crystal	space group	functional	result
Ge2Te3	R-3m	r2SCAN+rVV10	energy above the convex hull 47 meV/atom; cohesion energy 3.13 eV per atom; total density of states (TDOS) at E_F 0.52 per eV per atom; Sommerfeld parameter γ from the bare DOS at E_F 6.20 mJ/(mol K²); theoretical density 6.36 g cm⁻³; E_form (SOC) -0.008 eV per atom
CuSn4	I4/mmm	r²SCAN	energy above the convex hull 128 meV/atom; cohesion energy 3.26 eV per atom; total density of states (TDOS) at E_F 0.49 per eV per atom; Sommerfeld parameter γ from the bare DOS at E_F 5.80 mJ/(mol K²); theoretical density 7.19 g cm⁻³; E_form (SOC) 0.131 eV per atom
La5Y5Sc2	C2/m	r²SCAN	energy above the convex hull 68 meV/atom; cohesion energy 3.96 eV per atom; total density of states (TDOS) at E_F 1.08 per eV per atom; Sommerfeld parameter γ from the bare DOS at E_F 30.5 mJ/(mol K²); theoretical density 5.01 g cm⁻³
BaRh6Ge3Si	P-6m2	r²SCAN	energy above the convex hull 0.0 meV/atom; cohesion energy 5.34 eV per atom; total density of states (TDOS) at E_F 0.39 per eV per atom; Sommerfeld parameter γ from the bare DOS at E_F 10.1 mJ/(mol K²); theoretical density 9.55 g cm⁻³
Mn3Ni4Sn	R-3m	r²SCAN	energy above the convex hull 28 meV/atom; cohesion energy 4.19 eV per atom; total density of states (TDOS) at E_F 0.43 per eV per atom; Sommerfeld parameter γ from the bare DOS at E_F 8.00 mJ/(mol K²); theoretical density 8.22 g cm⁻³; E_form (SOC) -0.243 eV per atom
Mg2RuSn	P6_3/mmc	r²SCAN	energy above the convex hull 32 meV/atom; cohesion energy 3.42 eV per atom; total density of states (TDOS) at E_F 0.53 per eV per atom; Sommerfeld parameter γ from the bare DOS at E_F 5.00 mJ/(mol K²); theoretical density 5.77 g cm⁻³; E_form (SOC) -0.178 eV per atom
V12PtSn3	Pmmm	r²SCAN	energy above the convex hull 38 meV/atom; cohesion energy 4.68 eV per atom; total density of states (TDOS) at E_F 0.98 per eV per atom; Sommerfeld parameter γ from the bare DOS at E_F 37.0 mJ/(mol K²); theoretical density 8.01 g cm⁻³; E_form (SOC) -0.208 eV per atom
Sc4RhPt2Zn	R-3m	r²SCAN	energy above the convex hull 9 meV/atom; cohesion energy 5.34 eV per atom; total density of states (TDOS) at E_F 0.48 per eV per atom; Sommerfeld parameter γ from the bare DOS at E_F 9.04 mJ/(mol K²); theoretical density 8.73 g cm⁻³; E_form (SOC) -1.033 eV per atom
BaAu2Zn3	C2/m	r²SCAN	energy above the convex hull 48 meV/atom; cohesion energy 2.66 eV per atom; total density of states (TDOS) at E_F 0.33 per eV per atom; Sommerfeld parameter γ from the bare DOS at E_F 4.62 mJ/(mol K²); theoretical density 9.25 g cm⁻³; E_form (SOC) -0.457 eV per atom
Sc2W2C3	C2/m	r²SCAN	energy above the convex hull 0.0 meV/atom; cohesion energy 7.20 eV per atom; total density of states (TDOS) at E_F 0.28 per eV per atom; Sommerfeld parameter γ from the bare DOS at E_F 4.55 mJ/(mol K²); theoretical density 9.05 g cm⁻³; E_form (SOC) -0.497 eV per atom
Y2Co15Cu2	R-3m	r²SCAN	energy above the convex hull 29 meV/atom; cohesion energy 4.63 eV per atom; total density of states (TDOS) at E_F 0.67 per eV per atom; Sommerfeld parameter γ from the bare DOS at E_F 30.2 mJ/(mol K²); theoretical density 8.14 g cm⁻³
ZnGaSb2	I-42d	r2SCAN+rVV10	energy above the convex hull 82 meV/atom; cohesion energy 2.63 eV per atom; total density of states (TDOS) at E_F 0.54 per eV per atom; Sommerfeld parameter γ from the bare DOS at E_F 5.04 mJ/(mol K²); theoretical density 5.67 g cm⁻³; E_form (SOC) -0.056 eV per atom